| Crystal | Symmetry | Method | Result |
|---|---|---|---|
| YFe2O4 | C2/m | r²SCAN+U | E_hull 62 meV atom⁻¹; DOS at the Fermi level 0.16 per eV per atom; bare linear specific-heat coefficient γb 2.66 mJ/(mol K²); density ρ 4.97 g/cm3 |
| La4O3N | Pm-3m, No. 221 | r2SCAN meta-GGA | E_hull 16 meV atom⁻¹; cohesion energy 6.34 eV/atom; DOS at the Fermi level 0.37 per eV per atom; bare linear specific-heat coefficient γb 6.96 mJ/(mol K²); density ρ 7.36 g/cm3 |